DFT results

LiSrMgSiN3 (C2/m) / DFT-PBEsol / m_e*: 0.38 mₑ
Ni11In5 (P2/m) / DFT-r2SCAN / occupation n_3d per Ni atom: 8.9 / occupied Ni 3d band centre relative to E_F: -1.64 eV / occupation n_5s per In atom: 1.2 / occupied In 5s band centre relative to E_F: -6.59 eV / occupation n_5p per In atom: 2.4 / occupied In 5p band centre relative to E_F: -4.04 eV